Task: estimate the r2SCAN+rVV10 result for RbAgTe (Pmma).
Answer: calculated spin-orbit-corrected direct band-gap energy 1.51 eV